Computed values

r²SCAN predicts that HfNbO4 [I41md] has a C11 of 464 GPa, a C12 of 35.5 GPa, a C13 of 186 GPa, a C33 of 338 GPa, a C44 of 80.4 GPa and a C66 of 41.3 GPa.
r²SCAN gives YGa4 [P21/m] a R at λ = 450 nm of 62 %, a R at λ = 550 nm of 59 %, a R at λ = 633 nm of 59 % and a R at λ = 650 nm of 59 %.
Boltzmann equation in r2SCAN+rVV10 predicts that chalcopyrite SnMgAs2 [I-42d] has a ratio of coherence conductivity κc to total lattice thermal conductivity κL at 300 K (BTE with the r2SCAN functional) of 0.93 %, a κL,max/κL,min at 300 K (r2SCAN, BTE) of 1.04, a κ_lat along the lowest-conductivity axis (T = 300 K, BTE, r²SCAN) of 12.90 W/m·K, an average relative linewidth ⟨Γ/ω⟩ at 300 K from the r2SCAN phonon Boltzmann equation of 0.77 % and an isotropic average of the lattice thermal conductivity tensor at 300 K (Boltzmann transport, r2SCAN meta-GGA) of 13.07 W/m·K.
r2SCAN+U+rVV10 gives LiFeBr3 [Ama2] a mh* (DOS) of 8.6 m_0, an effective density of states for holes at T = 300 K of 6.4e+20 per cm³ and a valence-band separation Ev1 − Ev2 within the VBM spin channel of 0.04 eV.
r2SCAN+rVV10 predicts that BaSe2 (barium diselenide) [I4/mmm] has a computed band-gap energy of 1.32 eV.
BEEF-vdW predicts that LaPdInGa2 [Imm2] has a volume per atom of 22.5 A^3/atom.
r²SCAN gives Ir2CoTe6 [C2/m] a mean-field ordering temperature of 187 K and a Weiss constant θ of 187 K.
GGA-PBEsol predicts that LaNiAl [P4/nmm] has a mean density of states in a window of roughly ±0.2 eV centred on EF of 0.672 states/eV per atom, a direction-averaged ωp of 3.936 eV, a bare in-plane plasma frequency ωp,ab of 3.835 eV, an intraband plasma energy for polarisation parallel to the c axis of 4.129 eV, a product of resistivity and electron mean free path, averaged over directions of 14.23 10⁻¹⁶ Ω m² and an in-plane ρλ product of 14.17 10⁻¹⁶ Ω m².
r²SCAN gives the (10-11) surface plane of BiAg3S3 [R3c] an E_surf of 0.30 J m-2.
r²SCAN gives InBi2TeSe3Cl [Cm] (remark: doubtful: the cell and its end members may not have kept one structure) an enthalpy of mixing ΔH_mix from the C2/m end members Bi2InSe4Cl and Bi2InTe4Cl of -1.790 meV per atom.
r2SCAN+rVV10 gives Y(0001) on top of rock salt-structured TiC(001) an interfacial cleavage energy of 2.77 J m-2, a work of adhesion Wad (at most 2γ_metal) of 2.42 J m-2, a wetting angle θ of 0 degrees and a film–substrate separation of 2.11 angstrom.
r2SCAN+rVV10 gives Ba6N3Br2Cl [C2/m] an E_hull of 3 meV per atom, a cohesive energy of 4.22 eV/atom and a mass per unit volume of 5.19 g/cm^3.